Computed values

With r2SCAN+rVV10, we obtain for La2Y3ScTe6 in C2/m a unscreened plasma energy of free electrons of 4.25 eV, a least unscreened plasma energy over polarisations of 3.91 eV, a lowest plasmon of 15.53 eV, a plasmonic quality −ε1/ε2 at 633 nm of 0.27, a sunlight absorbed by an opaque piece of 49 % and a daylight through a 10 nm film of 74 %. With r²SCAN, we obtain for Ba2AuZn3Ge4 in P-4m2 a unscreened plasma energy of free electrons of 4.09 eV, a least unscreened plasma energy over polarisations of 3.08 eV, a lowest plasmon of 12.10 eV, a sunlight absorbed by an opaque piece of 41 %, a daylight through a 10 nm film of 26 % and a width of hyperbolic range of 0.02 eV. With r²SCAN, we obtain for NiPd4AlAs in P4/mmm a unscreened plasma energy of free electrons of 3.12 eV, a least unscreened plasma energy over polarisations of 2.94 eV, a lowest plasmon of 15.95 eV, a plasmonic quality −ε1/ε2 at 633 nm of 0.52, a sunlight absorbed by an opaque piece of 35 % and a daylight through a 10 nm film of 23 %. With r²SCAN, we obtain for Ni2TiSn in P63/mmc a unscreened plasma energy of free electrons of 3.00 eV, a least unscreened plasma energy over polarisations of 2.24 eV, a lowest plasmon of 14.98 eV, a sunlight absorbed by an opaque piece of 46 %, a daylight through a 10 nm film of 17 % and a width of hyperbolic range of 0.00 eV. Calculations on Ti2Pt9Cu in P4/mmm with r²SCAN yield a unscreened plasma energy of free electrons of 4.19 eV, a least unscreened plasma energy over polarisations of 3.79 eV, a sunlight absorbed by an opaque piece of 36 %, a daylight through a 10 nm film of 10 %, a width of hyperbolic range of 0.00 eV and a mean interband ε2 from 800 to 2500 nm of 42. Calculations on Rh4B3 in R-3m with r²SCAN yield a unscreened plasma energy of free electrons of 4.10 eV, a least unscreened plasma energy over polarisations of 4.03 eV, a sunlight absorbed by an opaque piece of 46 %, a daylight through a 10 nm film of 29 % and a mean interband ε2 from 800 to 2500 nm of 27. Calculations on Ca4CuAu3 in Pmm2 with r²SCAN yield a unscreened plasma energy of free electrons of 4.48 eV, a least unscreened plasma energy over polarisations of 3.74 eV, a lowest plasmon of 8.32 eV, a plasmonic quality −ε1/ε2 at 633 nm of 0.49, a sunlight absorbed by an opaque piece of 37 % and a daylight through a 10 nm film of 42 %. Calculations on TiPd2Ag in P4/mmm with r²SCAN yield a unscreened plasma energy of free electrons of 4.01 eV, a least unscreened plasma energy over polarisations of 3.96 eV, a lowest plasmon of 9.13 eV, a sunlight absorbed by an opaque piece of 45 %, a daylight through a 10 nm film of 19 % and a width of hyperbolic range of 0.00 eV.